Simulation summary

Within GGA-PBEsol, Ge$_{3}$PbSi$_{2}$ in C222, orthorhombic is found to have a volume of the conventional unit cell of 581.1 Å³ and a number of atoms in the cell of 24. Ba$_{2}$IRh$_{2}$ in P6$_{3}$/mmc, hexagonal was studied in r²SCAN, where its volume of the conventional unit cell equals 325.9 Å³, its number of formula units Z equals 2 and its volume per atom equals 32.59 Å³. Within GGA-PBEsol, AlNi$_{6}$ in R$\bar{3}$, rhombohedral is found to have a volume of the conventional unit cell (hexagonal axes, Z = 3) of 225.9 Å³ and a volume per atom of 10.76 Å³. Within GGA-PBE, LaScAs in I4/mmm is found to have a volume of the conventional unit cell of 301.9 Å³ and a number of formula units Z of 4. KI in Fm-3m was studied in GGA-PBE, where its volume of the conventional unit cell (Z = 4) equals 366.7 Å³ and its volume per atom equals 45.84 Å³. ThAu2N in Cmcm was studied in r²SCAN, where its volume of the conventional unit cell equals 321.9 Å³ and its number of atoms in the cell equals 16. Ga$_{2}$GeSiV$_{12}$ in Fm$\bar{3}$, cubic was studied in GGA-PBEsol, where its volume of the conventional unit cell equals 840.3 Å³ and its number of atoms in the cell equals 64. As$_{2}$ILaO$_{4}$ in P4/mmm, tetragonal was studied in DFT-LDA, where its volume of the conventional unit cell (Z = 1) equals 125.2 Å³.